* monoclinic C6H16BrN [P21, monoclinic]: r2SCAN+rVV10 distance to the convex hull 50 meV per atom, E_coh 4.01 eV/atom, ρ 1.44 g/cc
* Na3Tl3RuO8 [C2/m]: r²SCAN nearest-neighbour bond length d(Ru–O) 1.97 Å, nearest-neighbour bond length d(Tl–O) 2.18 Å, nearest-neighbour bond length d(Na–O) 2.40 Å
* monoclinic SrMn4Cm3O12 [Pm, monoclinic]: r2SCAN+U computed band gap with SOC 0.00 eV
* monoclinic KH4C2PO6 [P21, monoclinic], holes in the valence band: r2SCAN with spin–orbit coupling (remark: The holes are so heavy that they may hop rather than move in bands, which the calculation assumes) S (300 K, doping 1e+18 cm⁻³) 758 uV/K, S (300 K, doping 1e+19 cm⁻³) 560 uV/K, S (300 K, doping 1e+20 cm⁻³) 362 uV/K, S (300 K, doping 1e+21 cm⁻³) 165 uV/K